Computed values

When MnPdAs2 (space group P-3m1) is calculated with DFT-r2SCAN, the rms Fermi velocity is 5.72 10⁵ m/s.
We ran DFT-r2SCAN on RuCuBe2 (space group Fm-3m) and found that its rms Fermi velocity is 7.15 10⁵ m/s.
When Fe7SnN2 (space group I-42m) is calculated with DFT-r2SCAN, the rms Fermi velocity is 1.95 10⁵ m/s and the squared plasma energy (ħω_p)² of the majority spin channel less that of the minority channel is 0.0 eV².
We ran DFT-r2SCAN on SrAcPt2P2 (space group P21) and found that its rms Fermi velocity is 3.20 10⁵ m/s.
We ran DFT-r2SCAN on Nb3Al2C (space group P4132) and found that its rms Fermi velocity is 3.01 10⁵ m/s.
We ran DFT-r2SCAN on Ni3P (space group I-4) and found that its rms Fermi velocity is 2.35 10⁵ m/s.
We ran DFT-r2SCAN on orthorhombic TaNi3 and found that its rms Fermi velocity is 3.17 10⁵ m/s and its largest plasma frequency divided by the smallest is 1.46.
We ran DFT-r2SCAN on Th3Cd2C (space group Cmmm) and found that its rms Fermi velocity is 4.62 10⁵ m/s.
We ran DFT-r2SCAN on ScNbSn (space group P63/mmc) and found that its rms Fermi velocity is 3.24 10⁵ m/s.
When CuTi4N3 (space group P6_3/mmc) is calculated with DFT-r2SCAN, the rms Fermi velocity is 3.55 10⁵ m/s.
We ran DFT-r2SCAN on ThIn (space group Pbcm) and found that its rms Fermi velocity is 2.48 10⁵ m/s.
When CaLa3Zn4Te2 (space group R-3m) is calculated with DFT-r2SCAN, the rms Fermi velocity is 2.88 10⁵ m/s and the middle plasma frequency divided by the lowest is 1.9.
When Ba3InN (space group C2/m) is calculated with DFT-r2SCAN, the rms Fermi velocity is 2.56 10⁵ m/s.
When FeTe (space group Amm2) is calculated with DFT-r2SCAN, the rms Fermi velocity is 1.85 10⁵ m/s and the squared plasma energy (ħω_p)² of the majority spin channel less that of the minority channel is 0.0 eV².
When BaCoP2 (space group Cmcm) is calculated with DFT-r2SCAN, the rms Fermi velocity is 2.31 10⁵ m/s.
We ran DFT-r2SCAN on FeIr3 (space group Cmmm) and found that its rms Fermi velocity is 4.75 10⁵ m/s.
When Heusler Cu2TiIn (space group Fm-3m) is calculated with DFT-r2SCAN, the rms Fermi velocity is 5.14 10⁵ m/s.
When FeCoP (space group Pnma) is calculated with DFT-r2SCAN, the rms Fermi velocity is 2.94 10⁵ m/s and the squared plasma energy (ħω_p)² of the majority spin channel less that of the minority channel is 2.6 eV².
When B31 MnP is calculated with DFT-r2SCAN, the rms Fermi velocity is 2.60 10⁵ m/s.
When Y3Sc3OsTe2 (space group P-62m) is calculated with DFT-r2SCAN, the rms Fermi velocity is 1.82 10⁵ m/s and the largest plasma frequency divided by the smallest is 1.51.
We ran DFT-r2SCAN on YRuB2 (space group Pnma) and found that its rms Fermi velocity is 1.81 10⁵ m/s.
When LiAu2Ga (space group P4/mmm) is calculated with DFT-r2SCAN, the rms Fermi velocity is 11.48 10⁵ m/s.
When PaRu2Ga (space group Fm-3m) is calculated with DFT-r2SCAN, the rms Fermi velocity is 2.76 10⁵ m/s.
We ran DFT-r2SCAN on Ca2Pt3Si (space group R-3m) and found that its rms Fermi velocity is 6.17 10⁵ m/s.